Q: What does r2SCAN with spin–orbit coupling give for electron carriers in Ge4TeSe3 (R3m) (remark: The undoped crystal's own electrons and holes change the coefficient by 10 μV/K or more up to 10¹⁸ per cm³ at 300 K, up to 10¹⁹ at 600 K and up to 10²⁰ at 900 K, and the second set's often at heavier doping and lower temperature too. Those values hang on the gap, and on giving electrons and holes the same relaxation time. r2SCAN usually makes a gap too narrow. HSE06 gives these bands a gap of 0.21 eV)?
A: The S at carrier concentration 1e+18 cm⁻³ and T = 900 K is -8 uV/K, the S at carrier concentration 1e+19 cm⁻³ and T = 900 K is -50 uV/K, the S at carrier concentration 1e+20 cm⁻³ and T = 900 K is -171 uV/K and the S at carrier concentration 1e+21 cm⁻³ and T = 900 K is -97 uV/K.